Al1 Ga6 Zn1 in Amm2 by r2SCAN => interband ε2 (0.5 eV) 115, interband ε2 (0.75 eV) 64, interband ε2 (1 eV) 54, interband ε2 (1.25 eV) 55, interband ε2 (1.5 eV) 51, interband ε2 (2 eV) 42
Ag2InGa6 in C2/m by r2SCAN => nearest neighbours (Ga–Ga) 2.57 Å, nearest neighbours (Ag–Ga) 2.66 Å, nearest neighbours (In–Ga) 2.93 Å
Ru2 S3 Se1 in P2_1 by r2SCAN => largest Pockels coefficient 0.31 pm/V, largest n3r 18.1 pm/V, largest n3r over the permittivity along the field 0.98 pm/V
Co1 F6 Fr2 Tl1 in Immm by r2SCAN+U => field gradient Vzz (Fr) -1.90 ×10²¹ V/m², field gradient's asymmetry (Fr) 0.93, field gradient Vzz (Tl) -1.98 ×10²¹ V/m², field gradient's asymmetry (Tl) 0.43, field gradient Vzz (Co) 23.2 ×10²¹ V/m², field gradient's asymmetry (Co) 0.09
Mn0.233Sc0.767Ni in Pm-3m, random substitutional alloy by r2SCAN => energy of formation -0.39 eV/atom
Al1 Mo4 W1 in C2/m, under biaxial strain of -2% in the (001) plane by HSEsol+SOC => density of states within about 0.2 eV of the Fermi level 0.404 states/eV per atom
Mn1 Ru3 Zr4 in P4/mmm by r2SCAN => log moment slope with log volume 2.37, hydrostatic bulk modulus 127 GPa
Cu1 O8 W2 Y1 in P-1, substitutional Nb impurity at the W site (NbW) by r2SCAN with HSE06 band edges (remark: further charges may be stable) => zero phonon line (electron capture at charge 0) 1.67 eV, relaxation energy (electron capture at charge 0) 0.39 eV, mean phonon energy (electron capture at charge 0) 65 meV, lower bound on the Huang Rhys factor (electron capture at charge 0) 6.0, classical barrier to nonradiative capture (electron capture at charge 0) 1.04 eV, emission peak if radiative (electron capture at charge 0) 1.28 eV